Simulation summary

Q: What does r²SCAN+rVV10 give for Ba2Sc2Si2O (No. 139)?
A: The mean atoms-in-molecules (AIM) charge on Ba is 1.16 e, the mean atoms-in-molecules (AIM) charge on Sc is 1.63 e, the mean atoms-in-molecules (AIM) charge on Si is -2.05 e and the mean atoms-in-molecules (AIM) charge on O is -1.48 e.

Q: What does r²SCAN+rVV10 give for La6Bi2Sb3Te (No. 12)?
A: The mean atoms-in-molecules (AIM) charge on La is 1.57 e, the mean atoms-in-molecules (AIM) charge on Bi is -1.56 e, the mean atoms-in-molecules (AIM) charge on Sb is -1.65 e and the mean atoms-in-molecules (AIM) charge on Te is -1.35 e.

Task: estimate the r²SCAN result for Ti8Ta (No. 139).
Answer: mean atoms-in-molecules (AIM) charge on Ti 0.30 e and mean atoms-in-molecules (AIM) charge on Ta -2.17 e

Q: What does r²SCAN give for cubic lithium bismuthide (No. 225)?
A: The mean atoms-in-molecules (AIM) charge on Li is 0.86 e and the mean atoms-in-molecules (AIM) charge on Bi is -2.59 e.

Q: What does r²SCAN+U give for Ti2VO6 (P42/mnm)?
A: The mean atoms-in-molecules (AIM) charge on Ti is 2.42 e, the mean atoms-in-molecules (AIM) charge on V is 2.26 e and the mean atoms-in-molecules (AIM) charge on O is -1.18 e.

Task: estimate the r²SCAN result for AuRhTeO6 (P-31c).
Answer: mean atoms-in-molecules (AIM) charge on Au 1.25 e, mean atoms-in-molecules (AIM) charge on Rh 1.54 e, mean atoms-in-molecules (AIM) charge on Te 3.29 e and mean atoms-in-molecules (AIM) charge on O -1.01 e

Q: What does r²SCAN give for Pd6GeSb2 (No. 189)?
A: The mean atoms-in-molecules (AIM) charge on Pd is -0.23 e, the mean atoms-in-molecules (AIM) charge on Ge is 0.46 e and the mean atoms-in-molecules (AIM) charge on Sb is 0.46 e.

Task: estimate the r²SCAN result for V3As2 (P4/m).
Answer: mean atoms-in-molecules (AIM) charge on V 0.92 e and mean atoms-in-molecules (AIM) charge on As -1.37 e

Task: estimate the r²SCAN result for MgCo (No. 227).
Answer: mean atoms-in-molecules (AIM) charge on Mg 1.41 e and mean atoms-in-molecules (AIM) charge on Co -1.41 e

Q: What does r²SCAN give for kappa-phase Hf9Mo4S?
A: The mean atoms-in-molecules (AIM) charge on Hf is 0.78 e, the mean atoms-in-molecules (AIM) charge on Mo is -1.32 e and the mean atoms-in-molecules (AIM) charge on S is -1.75 e.

Q: What does r²SCAN+U give for YCrIrO6 (P-31c)?
A: The mean atoms-in-molecules (AIM) charge on Y is 2.34 e, the mean atoms-in-molecules (AIM) charge on Cr is 1.95 e, the mean atoms-in-molecules (AIM) charge on Ir is 2.22 e and the mean atoms-in-molecules (AIM) charge on O is -1.09 e.

Task: estimate the r²SCAN result for BaPt2Ga (No. 59).
Answer: mean atoms-in-molecules (AIM) charge on Ba 1.33 e, mean atoms-in-molecules (AIM) charge on Pt -0.94 e and mean atoms-in-molecules (AIM) charge on Ga 0.55 e

Q: What does r²SCAN+rVV10 give for Cs3BiU2Se9 (No. 164)?
A: The mean atoms-in-molecules (AIM) charge on Cs is 0.81 e, the mean atoms-in-molecules (AIM) charge on Bi is 1.27 e, the mean atoms-in-molecules (AIM) charge on U is 1.95 e and the mean atoms-in-molecules (AIM) charge on Se is -0.85 e.

Q: What does r²SCAN give for PtIn6Ga2O8 (Fm-3m)?
A: The mean atoms-in-molecules (AIM) charge on Pt is -1.49 e, the mean atoms-in-molecules (AIM) charge on In is 1.38 e, the mean atoms-in-molecules (AIM) charge on Ga is 1.90 e and the mean atoms-in-molecules (AIM) charge on O is -1.32 e.

Task: estimate the r²SCAN result for CaLaMg17 (No. 160).
Answer: mean atoms-in-molecules (AIM) charge on Ca 1.33 e and mean atoms-in-molecules (AIM) charge on La 1.13 e

Q: What does r²SCAN give for ordered Zr3In0.5Al0.5 (No. 200)?
A: The mean atoms-in-molecules (AIM) charge on Zr is 0.51 e, the mean atoms-in-molecules (AIM) charge on In is -1.62 e and the mean atoms-in-molecules (AIM) charge on Al is -1.42 e.

Task: estimate the r²SCAN+U result for K3CaPu2O6 (No. 12).
Answer: mean atoms-in-molecules (AIM) charge on K 0.81 e, mean atoms-in-molecules (AIM) charge on Ca 1.55 e, mean atoms-in-molecules (AIM) charge on Pu 2.18 e and mean atoms-in-molecules (AIM) charge on O -1.39 e

Q: What does r²SCAN give for La5Rh2Pd2 (No. 64)?
A: The mean atoms-in-molecules (AIM) charge on La is 1.26 e, the mean atoms-in-molecules (AIM) charge on Rh is -1.61 e and the mean atoms-in-molecules (AIM) charge on Pd is -1.53 e.

Task: estimate the r²SCAN result for Cr2N (dichromium nitride) (No. 60).
Answer: mean atoms-in-molecules (AIM) charge on Cr 0.83 e and mean atoms-in-molecules (AIM) charge on N -1.65 e

Q: What does r²SCAN give for Cr5S8 (No. 12)?
A: The mean atoms-in-molecules (AIM) charge on Cr is 1.40 e and the mean atoms-in-molecules (AIM) charge on S is -0.87 e.

Q: What does r²SCAN give for Fe3Ge4 (C2/m)?
A: The mean atoms-in-molecules (AIM) charge on Fe is 0.16 e and the mean atoms-in-molecules (AIM) charge on Ge is -0.12 e.

Task: estimate the r²SCAN result for ScRuZn (No. 74).
Answer: mean atoms-in-molecules (AIM) charge on Sc 1.52 e, mean atoms-in-molecules (AIM) charge on Ru -1.22 e and mean atoms-in-molecules (AIM) charge on Zn -0.30 e

Task: estimate the r²SCAN result for Hf3NbZn8 (No. 160).
Answer: mean atoms-in-molecules (AIM) charge on Hf 1.16 e, mean atoms-in-molecules (AIM) charge on Nb 0.46 e and mean atoms-in-molecules (AIM) charge on Zn -0.49 e

Task: estimate the r²SCAN result for Sc3Mg8 (No. 166).
Answer: mean atoms-in-molecules (AIM) charge on Sc 0.48 e and mean atoms-in-molecules (AIM) charge on Mg -0.09 e